Computed values

37.9Bi2O3-62.1TeO2 glass (mol%) by r2SCAN+rVV10 (remark: a learned potential made the glass) → vibrational entropy at 300 K 3.32 k_B per atom, zero-point energy 54.3 meV/atom
Ge14Te86 glass by r2SCAN+rVV10 (remark: a learned potential made the glass) → vibrational entropy at 300 K 6.01 k_B per atom, zero-point energy 17.9 meV/atom
37Ta2O5-49.3TiO2-13.7HfO2 glass (mol%) by r2SCAN+rVV10 (remark: a learned potential made the glass) → vibrational entropy at 300 K 2.33 k_B per atom, zero-point energy 72.4 meV/atom
amorphous Ta65Hf35 oxide by r2SCAN+rVV10 (remark: a learned potential made the glass) → vibrational entropy at 300 K 2.44 k_B per atom, zero-point energy 70.8 meV/atom
amorphous Sb32As28S40 by r2SCAN+rVV10 (remark: a learned potential made the glass) → vibrational entropy at 300 K 4.58 k_B per atom, zero-point energy 30.3 meV/atom
61.7La2O3-26.1TiO2-12.2Y2O3 glass (mol%) by r2SCAN+rVV10 (remark: a learned potential made the glass) → vibrational entropy at 300 K 2.97 k_B per atom, zero-point energy 53.7 meV/atom
amorphous Zn74W20In6 oxide by r2SCAN+rVV10 (remark: a learned potential made the glass) → vibrational entropy at 300 K 2.85 k_B per atom, zero-point energy 63.1 meV/atom
88.3HfO2-11.7Ta2O5 glass (mol%) by r2SCAN+rVV10 (remark: a learned potential made the glass) → vibrational entropy at 300 K 2.47 k_B per atom, zero-point energy 68.4 meV/atom
Si55B29C5H11 glass (2.268 g/cm3) by r2SCAN+rVV10 (remark: a learned potential made the glass) → vibrational entropy at 300 K 1.76 k_B per atom, zero-point energy 98.8 meV/atom
37Al2O3-63SiO2 glass (mol%) by r2SCAN+rVV10 (remark: a learned potential made the glass) → vibrational entropy at 300 K 1.67 k_B per atom, zero-point energy 97.6 meV/atom
Ge35Sb32S33 glass by r2SCAN+rVV10 (remark: a learned potential made the glass) → vibrational entropy at 300 K 4.49 k_B per atom, zero-point energy 30.8 meV/atom
68Ta2O5-18Nb2O5-14Al2O3 glass (mol%) by r2SCAN+rVV10 (remark: a learned potential made the glass) → vibrational entropy at 300 K 2.33 k_B per atom, zero-point energy 73.9 meV/atom
78.8ZnO-15.2In2O3-6.1Ga2O3 glass (mol%) by r2SCAN+rVV10 (remark: a learned potential made the glass) → vibrational entropy at 300 K 2.75 k_B per atom, zero-point energy 59.2 meV/atom
amorphous Ga21Te79 by r2SCAN+rVV10 (remark: a learned potential made the glass) → vibrational entropy at 300 K 5.75 k_B per atom, zero-point energy 19.4 meV/atom
37.9Al2O3-62.1SiO2 glass (mol%) by r2SCAN+rVV10 (remark: a learned potential made the glass) → vibrational entropy at 300 K 1.66 k_B per atom, zero-point energy 97.6 meV/atom
glassy Co40B34Fe26 by r2SCAN meta-GGA (remark: a learned potential made the glass) → vibrational entropy at 300 K 2.61 k_B per atom, zero-point energy 58.4 meV/atom
glassy Fe51Co34B15 by r2SCAN meta-GGA (remark: a learned potential made the glass) → vibrational entropy at 300 K 3.13 k_B per atom, zero-point energy 46.0 meV/atom
glassy Co68Nb18Sc14 by r2SCAN meta-GGA (remark: a learned potential made the glass) → vibrational entropy at 300 K 3.84 k_B per atom, zero-point energy 33.3 meV/atom
27.9Bi2O3-15Al2O3-14.3WO3-42.9TeO2 glass (mol%) by r2SCAN+rVV10 (remark: a learned potential made the glass) → vibrational entropy at 300 K 2.89 k_B per atom, zero-point energy 64.3 meV/atom
glassy Cu69Hf31 by r2SCAN meta-GGA (remark: a learned potential made the glass) → vibrational entropy at 300 K 4.51 k_B per atom, zero-point energy 27.0 meV/atom
C56H28Si11O5 glass (1.690 g/cm3) by r2SCAN+rVV10 (remark: a learned potential made the glass) → vibrational entropy at 300 K 0.966 k_B per atom, zero-point energy 184 meV/atom
amorphous Fe72B16Cr6Si6 by r2SCAN meta-GGA (remark: a learned potential made the glass) → vibrational entropy at 300 K 3.03 k_B per atom, zero-point energy 47.6 meV/atom
amorphous Ni63W20B17 by r2SCAN meta-GGA (remark: a learned potential made the glass) → vibrational entropy at 300 K 3.34 k_B per atom, zero-point energy 44.8 meV/atom
77SnO2-23ZnO glass (mol%) by r2SCAN+rVV10 (remark: a learned potential made the glass) → vibrational entropy at 300 K 2.45 k_B per atom, zero-point energy 66.8 meV/atom